compound  space group  theory  size of the longitudinal piezoelectric coefficient d along c [pC/N]
Na2W2O7  #46  r2SCAN, for one domain at 0 K  11.7